First-principles data

Li2SrSiSe4 [I-42m] was studied in r²SCAN, where its G-modulus equals 22 GPa and its elastic modulus (E) equals 55 GPa. Within r2SCAN+rVV10, La2TeI2 [R-3m] is found to have a G-modulus of 8.8 GPa, an elastic modulus (E) of 23.2 GPa, a Poisson ratio of 0.33, a calculated density of 5.68 g/cm³, a bulk modulus (K) of 22.1 GPa and a universal anisotropy index (5G_V/GR + KV/KR − 6) of 1.5.